Be2Bi3SbSi2 (C2)
functional: DFT (LDA)
unit-cell volume (Z = 2): 405.3 Å³

ordered AlP0.5As0.5 (I-42d)
functional: DFT-r2SCAN
unit-cell volume: 346.0 Å³
number of atoms in the cell: 16
volume per atom: 21.63 Å³

LuN4Sc3 (P-43m)
functional: r²SCAN-L
unit-cell volume (Z = 1): 120.1 Å³

osmium (Os) (P6_3/mmc)
functional: revTPSS
unit-cell volume (2 atoms): 27.71 Å³

ReSTe (P-6m2)
functional: r²SCAN+rVV10
unit-cell volume (Z = 2): 127.6 Å³

Ba4Sr6PdPt (Pmmm)
functional: DFT-PBEsol
unit-cell volume: 570.6 Å³
number of formula units Z: 1

CuHfPdPt (Pmmm)
functional: DFT-PBEsol
unit-cell volume: 60.78 Å³
number of formula units Z: 1

C2HfTa (Cm)
functional: MACE-MPA-0 (machine-learned potential)
unit-cell volume: 282.6 Å³
number of formula units Z: 6